Q: What does r2SCAN+U give for As2 O7 V1 (space group P2₁, no. 4)?
A: The energy above the hull (EAH) is 7 meV per atom and the calculated density is 3.78 g/cc.

Task: estimate the r2SCAN+rVV10 result for K2NaAlP2 (space group Ibam).
Answer: energy above the hull (EAH) 0.0 meV per atom, energy of cohesion 3.01 eV/atom and calculated density 2.13 g/cc
As measured, K2NaAlP2 (phase not stated) has a density of 2.1 g/cm³ (orthorhombic, X-ray density).